Calculated properties

chalcopyrite MgGeAs<sub>2</sub> was studied in a thermal average over PBEsol's bands (fitted to HSE06's), where its electrons' conductivity mass on HSE06's bands equals 0.116 mₑ.
zinc blende GaP (space group F-43m) was studied in a thermal average over PBEsol's bands (fitted to HSE06's), where its electrons' conductivity mass on HSE06's bands equals 0.352 mₑ.